First-principles data

According to r²SCAN+rVV10, a self-localized electron in HfS2 (R-3m, No. 166) (remark: no self-trapped carrier was found) has a self-trapping energy of 0.00 eV.
According to HSE06, ScPaS4 (C2/m, No. 12) has a theoretical energy band gap of 2.38 eV.
According to r2SCAN, ordered Fe3Ge0.5Si0.5 (P4/mmm, No. 123) has a first moment of the normalized iron partial phonon density of states of 211 cm⁻¹, a first moment of the normalized germanium partial phonon density of states of 183 cm⁻¹ and a first moment of the normalized silicon partial phonon density of states of 287 cm⁻¹.
According to r²SCAN+rVV10, C4H7ON (P-1) has a second-order elastic constant C44 of 10.0 GPa, a second-order elastic constant C55 of 14.9 GPa, a second-order elastic constant C66 of 6.0 GPa, a second-order elastic constant C14 of 1.8 GPa, a second-order elastic constant C15 of -5.8 GPa and a second-order elastic constant C16 of -2.1 GPa.
At the r²SCANh, of the electrons alone, at long wavelengths level, Tl2BaO4 (I4/m, No. 87) shows a refractive index anisotropy (Δn) of 0.131 and a refr. index of 1.981.
At the r2SCAN level, CaCuF6 (C2/m, No. 12) shows a conduction-band effective mass of 4.40 m_0.
According to HSE06, Sn3Ge5 (Cm) has an average volume per atom of 27.3 Å³/atom.
At the LDA+SOC level, a neutral Sn vacancy (V(Sn)) in U2Ir2Sn (P4/mbm, No. 127) (30-atom cell) shows a DOS near E_F (about ±0.4 eV) of 2.019 states/eV per atom, a M_tot per cell of 3.648 μB, a largest local spin magnetic moment μ_spin of 0.333 μB and a max. abs. orbital moment on a single atom of 0.654 μB.
At the r2SCAN level, LaAmI6 (P-6) (1 + 1 superlattice) shows an average volume per atom of 40.3 Å³/atom.
At the r²SCAN+rVV10 level, melt-quenched amorphous Si–Al–Na–O (14.8 at.% Si, 14.4 at.% Al, 13.1 at.% Na and 57.7 at.% O) (remark: a learned potential made the glass) shows a gravimetric density of 2.509 g/cm³, an E-modulus of 71.125 GPa, a mean coordination of the cations of 4.461, a bond length averaged over all bonds of 1.971 angstrom and a formation energy of -2.923 eV per atom.
According to r²SCAN with HSE06 band edges, a Si-on-Sc antisite defect (Si(Sc)) in thortveitite-type Sc2Si2O7 (in the growth that favours it most) (remark: further charges may be stable) has a formation energy with the Fermi level at midgap of 1.37 eV.
At the r2SCAN level, Ti8Al4CO3 (P-3m1, No. 164) shows a density of states at the Fermi energy of 0.55 per eV per atom.
According to HSE06, CuIn4AlTe8 (P-42m, No. 111) has a lowest zone-center optical phonon frequency (negative if imaginary) of 37.61 cm⁻¹.
According to r2SCAN, Sc7Rh2S2 (Imm2, No. 44) has a shortest Sc–Rh bond length of 2.58 angstrom and a shortest Sc–S bond length of 2.67 angstrom.
According to r2SCAN, a-WCu (atomic ratio W:Cu = 77:23) (remark: a learned potential made the glass; some cells are partly ordered; this method failed its lab check) has a thermal conductivity κ at 600 K of 10.7 W/m·K.
According to r2SCAN, BaSrBiNbO6 (P222) has a conduction-band effective mass of 1.10 m_0.
According to LDA, Li2HfBr6 (P-31m) has a heat of formation of -1.93 eV per atom.
At the r2SCAN level, InO (I4/mmm, No. 139) shows an average volume per atom of 18.2 Å³/atom.
According to r²SCAN+rVV10, SiOCl2 (P-1, No. 2) has an average Bader volume per Si atom of 3.3 Å3, an average Bader volume per O atom of 17.5 Å3 and an average Bader volume per Cl atom of 33.3 Å3.
At the r2SCAN level, Ca3AuN (Pnma, No. 62) shows a main component V_zz of the EFG tensor at N of -0.05 ×10²¹ V/m², an asymmetry parameter of the electric field gradient at N of 0.84, a magnitude of the N quadrupole coupling constant of 0.024 MHz and a highest N NQR frequency of 0.023 MHz.
According to HSE06, the (210) surface of rock-salt SrTe (Fm-3m) (ending in SrTe over SrTe, from the bulk band edges) has a VBM depth below vacuum of 4.93 eV.
At the r²SCAN shifted to the HSE06 gap level, sarcopside-type Mg3(PO4)2 shows a refractive index (589 nm, nearly ⊥ ab plane) of 1.60, a refractive index along the b axis at 589 nm of 1.63 and a n(589 nm) at 7° from the a axis of 1.63. Measurements on Mg3(PO4)2 (P21/c) find a refractive index of 1.559 (farringtonite, at 589 nm, greatest principal value, natural mineral).
According to r²SCAN+rVV10 with HSE06 band edges, hexagonal Ti2AlN(0001) on top of hexagonal AlN(0001)A, coincidence cell 3 (remark: this method failed a lab check: a barrier's change between two metals on one substrate) has an n-type Schottky barrier of 2.58 eV and a p-type Schottky barrier of 3.06 eV.
At the r2SCAN level, a (110) slab of Cr3CAs (Cmcm, No. 63) (8.4 Å film) (remark: not the ground state; doubtful) shows a work function of 4.09 eV.